First-principles data

## La2SiO5 in P21/c, (010) surface
r2SCAN meta-GGA results
E_surf: 0.89 J/m2